Compound, Space group, Theory, Result
GeO2, "Ama2, no. 40", r2SCAN, max. EO coefficient rij 1.95 pm/V; max. electro-optic FOM (n³r) 8.14 pm/V; largest n³r divided by the dielectric constant along the field 1.68 pm/V
C6H6CaCl2N2O, "Pc, no. 7", r²SCAN and r²SCAN+rVV10, max. EO coefficient rij 1.45 pm/V; max. electro-optic FOM (n³r) 7.14 pm/V; largest n³r divided by the dielectric constant along the field 1.71 pm/V
Ag3CrO4F, "P-43m, no. 215", r2SCAN, max. EO coefficient rij 3.73 pm/V; max. electro-optic FOM (n³r) 48.2 pm/V; largest n³r divided by the dielectric constant along the field 4.47 pm/V; RI 2.346
Y6MgSi2S14, "P3, no. 143", r2SCAN, max. EO coefficient rij 1.38 pm/V; max. electro-optic FOM (n³r) 22.5 pm/V; largest n³r divided by the dielectric constant along the field 1.17 pm/V
AlSbO4, "I4_1md, no. 109", r2SCAN, max. EO coefficient rij 0.29 pm/V; max. electro-optic FOM (n³r) 2.01 pm/V; largest n³r divided by the dielectric constant along the field 0.23 pm/V
strontium magnesium phosphide Sr2MgP2, "Cmc2_1, no. 36", r²SCAN and r²SCAN+rVV10, max. EO coefficient rij 1.52 pm/V; max. electro-optic FOM (n³r) 26.5 pm/V; largest n³r divided by the dielectric constant along the field 1.98 pm/V
Zn4Te3Se, P-43m, r²SCAN and r²SCAN+rVV10, max. EO coefficient rij 3.69 pm/V; max. electro-optic FOM (n³r) 76.1 pm/V; largest n³r divided by the dielectric constant along the field 7.46 pm/V; RI 2.744
BaSr2CaSb2O, I4mm, r²SCAN and r²SCAN+rVV10, max. EO coefficient rij 3.26 pm/V; max. electro-optic FOM (n³r) 63.6 pm/V; largest n³r divided by the dielectric constant along the field 4.53 pm/V
ZnSiN2, "I-42d, no. 122", r2SCAN, max. EO coefficient rij 0.34 pm/V; max. electro-optic FOM (n³r) 3.59 pm/V; largest n³r divided by the dielectric constant along the field 0.39 pm/V
bismuth vanadium oxide Bi4V2O11, "Cm, no. 8", r2SCAN, max. EO coefficient rij 11.2 pm/V; max. electro-optic FOM (n³r) 143 pm/V; largest n³r divided by the dielectric constant along the field 4.52 pm/V
Ca3ZnGe5O14, P321, r2SCAN, max. EO coefficient rij 3.99 pm/V; max. electro-optic FOM (n³r) 24.5 pm/V; largest n³r divided by the dielectric constant along the field 1.21 pm/V
bismuth sulfide BiS2, "P2_1, no. 4", r²SCAN and r²SCAN+rVV10, max. EO coefficient rij 5.40 pm/V; max. electro-optic FOM (n³r) 227 pm/V; largest n³r divided by the dielectric constant along the field 7.89 pm/V